Simulation summary

SiC glass (atomic ratio Si:C = 91:9, 2.411 g/cc) was studied in r²SCAN+rVV10 (remark: a learned potential made the glass), where its vibrational entropy at 300 K equals 2.31 k_B per atom and its zero-point energy per atom equals 64.9 meV per atom.

Within r²SCAN+U, GaFeZnO4 in Imma, no. 74 is found to have a constant-volume heat capacity at 50 K of 14.0 J/(mol K), a constant-volume heat capacity at 100 K of 47.6 J/(mol K), a constant-volume heat capacity at 200 K of 103.6 J/(mol K), a constant-volume heat capacity at 298 K of 133.7 J/(mol K), a constant-volume heat capacity at 600 K of 162.4 J/(mol K) and a constant-volume heat capacity at 1000 K of 170.1 J/(mol K).